Calculated properties

ordered SiSe0.5S1.5 in No. 8, P(Si) defect by r2SCAN+rVV10 with HSE06 band edges -> photoluminescence linewidth at 300 K for recombination of a conduction-band electron with the defect in charge state +1 0.44 eV
4H-silicon carbide in No. 186, vanadium-on-Si substitution, site 2a at 0 0 0 by HSE06 -> emission FWHM at 300 K for hole capture in charge state -1 0.43 eV
ScEr3K4O8 in No. 166, Zr(Er) defect by r2SCAN with HSE06 band edges (remark: further charges may be stable) -> emission FWHM at 300 K for hole capture in charge state 0 0.67 eV
orthorhombic BiSbSe3, Te(Sb) defect by r2SCAN+rVV10 with HSE06 band edges -> emission FWHM at 300 K for hole capture in charge state -1 0.30 eV